Within r2SCAN+rVV10, CsAg<sub>2</sub>SbSe<sub>4</sub> [I222] is found to have an energy above hull of 44 meV/atom, a cohesive energy of 3.03 eV/atom, a density of 5.23 g/cm³ and a formation energy with spin-orbit coupling of -0.439 eV/atom.
Sc<sub>3</sub>ZnO [C2/m] was studied in r2SCAN, where its elastic constant (C11) equals 151 GPa, its elastic constant (C12) equals 42.0 GPa, its elastic constant (C13) equals 51.8 GPa, its elastic constant (C22) equals 137 GPa, its elastic constant (C23) equals 62.3 GPa and its elastic constant (C33) equals 149 GPa.